DFT results

compound & symmetry & theory & remark & bulk over shear modulus & longitudinal sound speed [km/s] & transverse sound speed [km/s] & mean sound speed [km/s] & Debye temperature [K] & minimum lattice thermal conductivity [W/(m K)] \\
\hline
Ga9Co2Sc3 & #71 & r2SCAN & metallic, and in good metals electrons carry most of the heat & 1.50 & 5.48 & 3.25 & 3.60 & 428 & 1.1 \\